Simulation summary

Formula & Space group & Functional & Result \\
\hline
tetragonal Y$_5$Mg$_4$Hf & P4/mmm & r2SCAN & resistivity times mean free path along worst axis 34.2 ×10⁻¹⁶ Ω m²; spin polarisation of current -18 % \\
Sc3ZrBi4 & Cmmm & r²SCAN+rVV10 & resistivity times mean free path along worst axis 25.8 ×10⁻¹⁶ Ω m² \\
CaRh3 & C2/m & r2SCAN & resistivity times mean free path along worst axis 26.8 ×10⁻¹⁶ Ω m² \\
hexagonal LaGdZn$_6$Si$_3$ & P$\bar{6}$ & r2SCAN & resistivity times mean free path along worst axis 90.8 ×10⁻¹⁶ Ω m² \\
Fe3CoPt6 & P21/m & r2SCAN & resistivity times mean free path along worst axis 25.1 ×10⁻¹⁶ Ω m²; spin polarisation of current 82 % \\
hexagonal Ta$_2$Fe$_3$Sn & P6$_3$/mmc & r2SCAN & resistivity times mean free path along worst axis 32.1 ×10⁻¹⁶ Ω m² \\